DFT results

Pd3Pt3NiSn (space group Amm2); PBEsol+DMFT; Sommerfeld coefficient: 27.896 mJ/(mol K²)
AcTe3 (space group Cmcm); r2SCAN+rVV10, harmonic, at constant volume; harmonic heat capacity CV at 298 K (r2SCAN): 98.0 J/(mol K)
Sc3Ir4Zn (space group P4/mmm); r2SCAN; energy above hull (E_hull): 3 meV atom⁻¹; energy of cohesion: 6.17 eV/atom; total density of states (TDOS) at EF: 0.26 per eV per atom; unrenormalized Sommerfeld coefficient γ0: 4.80 mJ/(mol K²); density: 12.76 g cm⁻³; ΔEf with SOC: -0.893 eV/atom
Ta2W4Ti (space group R-3m); PBEsol+DMFT; Sommerfeld coefficient: 18.144 mJ/(mol K²)
TaWMo2Co12 (space group P-6m2), -2% biaxial strain in the (0001) plane; PBEsol+DMFT; Sommerfeld coefficient: 74.62 mJ/(mol K²)
Au (space group R-3m); r2SCAN; lowest q = 0 optical phonon frequency ν_opt (minus sign if imaginary): 30.03 cm-1; average linear CTE at 300 K: 18.08 ppm/°C; mean Gruneisen parameter ⟨γ⟩ (300 K): 3.539; Cp (300 K): 26.22 J/(mol K); S_298.15: 50.49 J/(mol K) [experiment: Au (fcc, Fm-3m): Grüneisen parameter 3.03 (298 K, from expansion, compressibility and heat capacity), heat capacity 25 J/(mol K), standard entropy 47.488 J/(mol K) (298 K); Au (phase not stated): linear thermal expansion coefficient 14.2 10⁻⁶/K (273 to 373 K, mean coefficient)]
Mn2GaSe4 (space group Fd-3m); r2SCAN; energy above hull (E_hull): 35 meV atom⁻¹; energy of cohesion: 3.54 eV/atom; total density of states (TDOS) at EF: 0.29 per eV per atom; unrenormalized Sommerfeld coefficient γ0: 4.83 mJ/(mol K²); density: 5.29 g cm⁻³
SnPbTi2O6 (space group I4mm); PET-OMAD-S (machine-learned potential); average linear CTE at 300 K: 3.153 ppm/°C; mean Gruneisen parameter ⟨γ⟩ (300 K): 0.142; Cp (300 K): 204.0 J/(mol K); S_298.15: 247.6 J/(mol K)
CuHg2BS4 (space group I-4); r2SCAN; vibrational entropy at 50 K: 51.2 J/(mol K); vibrational entropy at 100 K: 107.2 J/(mol K); vibrational entropy at 200 K: 196.8 J/(mol K); vibrational entropy at 298 K: 261.6 J/(mol K); vibrational entropy at 600 K: 390.4 J/(mol K); vibrational entropy at 1000 K: 490.4 J/(mol K)
In2PbTe (space group I-42d); r2SCAN+rVV10, harmonic; first phonon band gap edge ratio from r2SCAN (upper/lower, 1 when there is no gap): 1.09; ZPVE (r²SCAN): 17.4 meV atom⁻¹; r2SCAN vibrational entropy at 298 K: 202.8 J/(mol K)
V2CTe2 (space group R-3m); r2SCAN+rVV10; energy above hull (E_hull): 156 meV atom⁻¹; energy of cohesion: 4.94 eV/atom; total density of states (TDOS) at EF: 0.42 per eV per atom; unrenormalized Sommerfeld coefficient γ0: 4.95 mJ/(mol K²); density: 6.89 g cm⁻³; ΔEf with SOC: -0.419 eV/atom
GaAlPBi (space group Pmm2); PBEsol; lowest q = 0 optical phonon frequency ν_opt (minus sign if imaginary): 52.33 cm-1; average linear CTE at 300 K: 5.149 ppm/°C; mean Gruneisen parameter ⟨γ⟩ (300 K): 0.612; Cp (300 K): 91.24 J/(mol K); S_298.15: 134.04 J/(mol K)
Pt2InTe3 (space group P-3m1); r2SCAN+rVV10, harmonic, at constant volume; harmonic heat capacity CV at 298 K (r2SCAN): 145.2 J/(mol K)
NbAu (space group Pmmn); r2SCAN, harmonic; first phonon band gap edge ratio from r2SCAN (upper/lower, 1 when there is no gap): 1; ZPVE (r²SCAN): 24.4 meV atom⁻¹; r2SCAN vibrational entropy at 298 K: 77.4 J/(mol K)
PtCoAl (space group P63/mmc); PBEsol+DMFT; Sommerfeld coefficient: 11.130 mJ/(mol K²)
Mg2GeI6 (space group P-31m); r2SCAN+rVV10; CV at 50 K: 121.5 J/(mol K); CV at 100 K: 181.8 J/(mol K); CV at 200 K: 211.5 J/(mol K); CV at 298 K: 218.7 J/(mol K); CV at 600 K: 223.2 J/(mol K); CV at 1000 K: 224.1 J/(mol K)